{"formula": "ScWO4", "sg": "Cmmm", "xc": "r2SCAN+U", "percent change of axes for 1 percent of volume (a)": 0.34, "percent change of axes for 1 percent of volume (b)": 0.46, "percent change of axes for 1 percent of volume (c)": 0.20}
{"formula": "paraguanajuatite (Bi2Se3)", "xc": "r2SCAN+rVV10", "percent change of axes for 1 percent of volume (a)": 0.16, "percent change of axes for 1 percent of volume (c)": 0.68}
{"formula": "MgMn2O4", "sg": "#141", "xc": "r2SCAN+U", "remark": "In frozen waves, with the same functional and other k-points, the mode nearest to the one at 191 cm⁻¹ lies at 202, so that frequency is doubtful", "percent change of axes for 1 percent of volume (a)": 0.22, "percent change of axes for 1 percent of volume (c)": 0.55}
{"formula": "β-Ga2O3", "xc": "r2SCAN", "percent change of axes for 1 percent of volume (a)": 0.44, "percent change of axes for 1 percent of volume (b)": 0.29, "percent change of axes for 1 percent of volume (c)": 0.27}
{"formula": "NiAs-type CrSe", "xc": "r2SCAN", "percent change of axes for 1 percent of volume (a)": 0.35, "percent change of axes for 1 percent of volume (c)": 0.29}
{"formula": "BaGa2O4", "sg": "#36", "xc": "r2SCAN", "percent change of axes for 1 percent of volume (a)": 0.51, "percent change of axes for 1 percent of volume (b)": 0.17, "percent change of axes for 1 percent of volume (c)": 0.32}
{"formula": "BaCuTe2O7", "sg": "#40", "xc": "r2SCAN", "percent change of axes for 1 percent of volume (a)": 0.10, "percent change of axes for 1 percent of volume (b)": 0.69, "percent change of axes for 1 percent of volume (c)": 0.20}
{"formula": "Ruddlesden–Popper Sr3Ru2O7", "sg": "#68", "xc": "r2SCAN", "percent change of axes for 1 percent of volume (a)": 0.36, "percent change of axes for 1 percent of volume (b)": 0.28, "percent change of axes for 1 percent of volume (c)": 0.36}
{"formula": "LaIrP", "sg": "I41md", "xc": "r2SCAN", "percent change of axes for 1 percent of volume (a)": 0.40, "percent change of axes for 1 percent of volume (c)": 0.20}
{"formula": "Y2Ni2In", "sg": "Cmmm", "xc": "r2SCAN", "percent change of axes for 1 percent of volume (a)": 0.27, "percent change of axes for 1 percent of volume (b)": 0.32, "percent change of axes for 1 percent of volume (c)": 0.41}
{"formula": "Cs2MgH4", "sg": "I4/mmm", "xc": "r2SCAN", "percent change of axes for 1 percent of volume (a)": 0.28, "percent change of axes for 1 percent of volume (c)": 0.44}